Simulation summary

zinc ultraphosphate (ZnP4O11) [P2_1/c] by r2SCAN meta-GGA -> conventional cell volume (Z = 4) 829.4 Å³
Sr8MnHf7N16 [C2/m] by r2SCANh -> cell volume (Z = 2) 897.3 Å³, volume per atom 14.02 Å³
In2GaAlO6 [P-6m2] by SevenNet-0 (machine-learned potential) -> unit-cell volume 116.2 Å³, number of atoms in the cell 10
TaVO5 [Pmm2] by DFT (PBE) -> conventional cell volume (14 atoms) 186.5 Å³
GaAl2PAs2 [P3m1] by PET-OMAD-S (machine-learned potential) -> cell volume 131.9 Å³, number of atoms in the cell 6
Cu2Mg5Cd3I18 [P321] by r2SCAN+rVV10 -> volume of the unit cell 921.2 Å³, number of atoms in the cell 28
Sn3Ge [P-4m2] by DFT-LDA -> conventional cell volume (4 atoms) 120.4 Å³
BaSr5Ni2O8 [C2] by r2SCAN+rVV10 -> volume of the unit cell 503.5 Å³, number of atoms in the cell 32
Ag2AuIn [P4/mmm] by rev-vdW-DF2 -> unit-cell volume (4 atoms) 73.57 Å³
EuPdPtAl2 [P4/nmm] by r2SCAN meta-GGA -> unit cell volume 192.2 Å³, number of formula units Z 2
GaSeS [P1] by r2SCAN+rVV10 -> unit cell volume 139.7 Å³, number of atoms in the cell 6, volume per atom 23.29 Å³
VPdGe2 [P21/m] by r2SCAN meta-GGA -> unit cell volume 126.9 Å³, number of atoms in the cell 8, volume per atom 15.86 Å³